DFT results

* Sr2CoUO6 (P21/c): r2SCAN+U nearest-neighbour bond length d(U–O) 2.08 Å, nearest-neighbour bond length d(Co–O) 2.11 Å, nearest-neighbour bond length d(Sr–O) 2.52 Å
* RhInGa2 (Cmcm): r²SCAN nearest-neighbour bond length d(Rh–Ga) 2.59 Å, nearest-neighbour bond length d(Rh–In) 2.64 Å
* Rh₃Zr₃Mg₂ (P6₃/mcm, No. 193): r²SCAN nearest-neighbour bond length d(Zr–Rh) 2.69 Å, shortest Mg–Mg bond length 2.72 Å
* HfNbAs (Pnma): r²SCAN nearest-neighbour bond length d(Nb–As) 2.61 Å, nearest-neighbour bond length d(Hf–As) 2.76 Å
* WSrNa₂F₈ (Pmmm, No. 47): r2SCAN+U nearest-neighbour bond length d(W–F) 2.04 Å, nearest-neighbour bond length d(Na–F) 2.28 Å, nearest-neighbour bond length d(Sr–F) 2.36 Å
* FeNa₂N₂ (Ibam, No. 72): r²SCAN nearest-neighbour bond length d(Fe–N) 1.86 Å, nearest-neighbour bond length d(Na–N) 2.40 Å
* Mg₂YSr (P4/mmm, No. 123): r²SCAN nearest-neighbour bond length d(Y–Mg) 3.31 Å, nearest-neighbour bond length d(Sr–Mg) 3.63 Å
* ScNiP (Pnma): r²SCAN nearest-neighbour bond length d(Ni–P) 2.32 Å, nearest-neighbour bond length d(Sc–P) 2.64 Å